Calculated properties

When CrBO3 in R-3c (temperature: 300) is calculated with Boltzmann equation in PET-OMat, on a structure that the potential relaxed and DFT didn't (remark: without scattering by spins), the κ_lat along the b axis at 300 K from the phonon Boltzmann equation with a machine-learned potential is 49.40 W m-1 K-1 and the κph ∥ c (300 K, BTE, ML potential) is 48.67 W m-1 K-1. We ran Boltzmann equation in PET-OMat, on a structure that the potential relaxed and DFT didn't on NaNi3O6 in C2/m (temperature: 300) (remark: without scattering by spins) and found that its κ_lat along the b axis at 300 K from the phonon Boltzmann equation with a machine-learned potential is 15.08 W m-1 K-1 and its κph ∥ c (300 K, BTE, ML potential) is 2.48 W m-1 K-1.